Calculated properties

## B₅CoO₁₀Y (space group P2₁/c)
r2SCAN+U shifted to the HSE06 gap results
long-wavelength refractive index: 1.75
electronic contribution to the dielectric constant: 3.06
index of refraction n for 589 nm light: 1.76
birefringence Δn at long wavelengths: 0.038
birefringence (λ = 589 nm): 0.039
V-number: 70

## MnN₄Pu₂Sr (space group Cmcm)
r2SCAN shifted to the HSE06 gap results
long-wavelength refractive index: 3.47
electronic contribution to the dielectric constant: 12.1
index of refraction n for 589 nm light: 3.53
birefringence Δn at long wavelengths: 0.640
birefringence (λ = 589 nm): 0.063
photon energy hν at the 1 per micron onset of direct absorption: 1.35 eV